{"compound": "intermetallic WCu6Ti5", "space_group": "#65", "method": "r2SCAN+D3(BJ)", "unit cell volume (24 atoms) [Å³]": 332.1}
{"compound": "TiW2Nb3C3 (titanium tungsten niobium carbide)", "space_group": "#146", "method": "r²SCAN", "unit cell volume (hexagonal axes) [Å³]": 358.5, "number of formula units Z": 3}
{"compound": "Cd2ZnF2Br4", "space_group": "#123", "method": "GGA-PBEsol", "unit cell volume [Å³]": 486.3, "number of atoms in the cell": 18}
{"compound": "intermetallic LaHfPt", "space_group": "#129", "method": "r²SCAN", "unit cell volume (6 atoms) [Å³]": 152.6}
{"compound": "Bi3SeS3", "space_group": "#11", "method": "r2SCAN+rVV10", "unit cell volume [Å³]": 394.1, "number of atoms in the cell": 14, "volume per atom [Å³]": 28.15}
{"compound": "LaFeSi (lanthanum iron silicide)", "space_group": "#129", "method": "r²SCAN", "unit cell volume [Å³]": 120.5, "number of formula units Z": 2}
{"compound": "KLi6BiO6 (potassium lithium bismuth oxide)", "space_group": "#166", "method": "PBE+D4", "unit cell volume (hexagonal axes) [Å³]": 463.0, "number of formula units Z": 3, "volume per atom [Å³]": 11.02}
{"compound": "intermetallic Sr2CoIrIn4", "space_group": "#38", "method": "PET-OMat-S (machine-learned potential)", "unit cell volume [Å³]": 391.1, "number of atoms in the cell": 16, "volume per atom [Å³]": 24.45}